Simulation summary

Formula & Space group & Method & Result \\
\hline
monoclinic AlAs$_{3}$Ga$_{2}$InSb & No. 8 & DFT-LDA & unit-cell volume 404.8 Å³; number of formula units Z 2 \\
monoclinic HfTi$_{2}$Ni$_{2}$Pd$_{2}$As$_{4}$ & Pm & DFT (r2SCAN) & volume of the unit cell (11 atoms) 176.8 Å³; volume per atom 16.07 Å³ \\
hexagonal Nb$_{4}$LiAlC$_{2}$ & P-6m2 & DFT (r2SCAN) & cell volume 121.9 Å³; number of atoms in the cell 8 \\
C15 LuIr$_{2}$ & - & hybrid DFT (HSE06) & unit cell volume 414.7 Å³; number of atoms in the cell 24; volume per atom 17.28 Å³ \\